| Crystal | Space group | Functional | Result |
|---|---|---|---|
| ordered Hf₀.₅Zr₀.₅O₂ | I4₁/a, #88 | PBEsol | mean coefficient of linear thermal expansion at room temperature 11.67 10⁻⁶/K; average Grüneisen parameter at room temperature 2.347; constant-pressure heat capacity (Cp) at room temperature 58.23 J/(mol K); entropy at 298.15 K 59.04 J/(mol K) |
| ZnInGaSe₄ | I4̄, #82 | r2SCAN+rVV10 | vibrational entropy S_vib at T = 50 K 37.1 J/(mol K); vibrational entropy S_vib at T = 100 K 98.7 J/(mol K); vibrational entropy S_vib at T = 200 K 195.3 J/(mol K); vibrational entropy S_vib at T = 298 K 259.7 J/(mol K); vibrational entropy S_vib at T = 600 K 378.7 J/(mol K); vibrational entropy S_vib at T = 1000 K 466.9 J/(mol K) |
| V₄AuC₂S | P6̄m2, #187 | PBEsol+DMFT | Sommerfeld coefficient γ 16.880 mJ/(mol K²) |
| MgNiPdIn | F4̄3m, #216 | r2SCAN | E_hull 53 meV atom⁻¹; cohesive energy (E_coh) 3.63 eV/atom; total DOS at the Fermi energy 0.47 per eV per atom; band value of the electronic specific heat coefficient 4.40 mJ/(mol K²); theoretical density 8.12 g/cm^3 |
| Sc₅HfGa₃ | P6₃/mcm, #193 | r2SCAN | E_hull 37 meV atom⁻¹; cohesive energy (E_coh) 4.39 eV/atom; total DOS at the Fermi energy 0.78 per eV per atom; band value of the electronic specific heat coefficient 16.47 mJ/(mol K²); theoretical density 5.62 g/cm^3; ΔHf (incl. SOC) -0.501 eV/atom |
| Cu₄AgAl₃ | Pmma, #51 | r2SCAN | E_hull 45 meV atom⁻¹; cohesive energy (E_coh) 3.81 eV/atom; total DOS at the Fermi energy 0.22 per eV per atom; band value of the electronic specific heat coefficient 4.16 mJ/(mol K²); theoretical density 6.92 g/cm^3 |
| BiCuSnS4 | Imma | r2SCAN | E_hull 57 meV atom⁻¹; cohesive energy (E_coh) 3.43 eV/atom; total DOS at the Fermi energy 0.03 per eV per atom; band value of the electronic specific heat coefficient 0.56 mJ/(mol K²); theoretical density 5.46 g/cm^3; ΔHf (incl. SOC) -0.339 eV/atom |
| Rb4Ce3InSe8 | R-3m | r2SCAN+rVV10 | E_hull 51 meV atom⁻¹; cohesive energy (E_coh) 4.28 eV/atom; total DOS at the Fermi energy 0.36 per eV per atom; band value of the electronic specific heat coefficient 13.8 mJ/(mol K²); theoretical density 4.91 g/cm^3 |
| BiSc(BO₃)₂ | R3̄, #148 | r2SCAN | heat capacity at constant volume (50 K) 29 J/(mol K); heat capacity at constant volume (100 K) 72 J/(mol K); heat capacity at constant volume (200 K) 130 J/(mol K); heat capacity at constant volume (298 K) 163 J/(mol K); heat capacity at constant volume (600 K) 214 J/(mol K); heat capacity at constant volume (1000 K) 234 J/(mol K) |
| Ti2Pd3Cu3 | R32 | r2SCAN | E_hull 47 meV atom⁻¹; cohesive energy (E_coh) 4.56 eV/atom; total DOS at the Fermi energy 0.49 per eV per atom; band value of the electronic specific heat coefficient 9.28 mJ/(mol K²); theoretical density 9.01 g/cm^3 |
| La₃FeAl₃Ge₂ | P6̄2m, #189 | r2SCAN | E_hull 66 meV atom⁻¹; cohesive energy (E_coh) 4.51 eV/atom; total DOS at the Fermi energy 0.18 per eV per atom; band value of the electronic specific heat coefficient 3.78 mJ/(mol K²); theoretical density 5.73 g/cm^3 |
| SrPt₂InGe | P2₁/m, #11 | r2SCAN | E_hull 0.0 meV atom⁻¹; cohesive energy (E_coh) 4.75 eV/atom; total DOS at the Fermi energy 0.47 per eV per atom; band value of the electronic specific heat coefficient 5.55 mJ/(mol K²); theoretical density 10.35 g/cm^3; ΔHf (incl. SOC) -0.834 eV/atom |
| Sr2NbO4 | I4/mmm | PBEsol+DMFT | Sommerfeld coefficient γ 12.810 mJ/(mol K²) |
| Ni2In | - | r2SCAN | volume change on formation from the elements -13.77 %; enthalpy of formation from the elements -3.00 kJ/mol; reaction energy for formation from competing phases 39.93 kJ/mol; modulus of elasticity in tension 90.100 GPa; volume modulus of elasticity 155.4 GPa; elastic shear modulus 32.1 GPa |
| La₂Pt₄SnSb₃ | P4̄m2, #115 | r2SCAN | E_hull 34 meV atom⁻¹; cohesive energy (E_coh) 5.14 eV/atom; total DOS at the Fermi energy 0.43 per eV per atom; band value of the electronic specific heat coefficient 10.1 mJ/(mol K²); theoretical density 11.2 g/cm^3; ΔHf (incl. SOC) -0.961 eV/atom |
| Sc4AlN5 | Immm | PBEsol | mean coefficient of linear thermal expansion at room temperature 10.09 10⁻⁶/K; average Grüneisen parameter at room temperature 2.270; constant-pressure heat capacity (Cp) at room temperature 190.8 J/(mol K); entropy at 298.15 K 153.9 J/(mol K) |